First-principles data

Compound, Symmetry, Method, ⟨q_Bader⟩(Au) [e], ⟨q_Bader⟩(Al) [e]
Au8Al3, "R-3c, No. 167", DFT-r2SCAN, -0.72, 1.93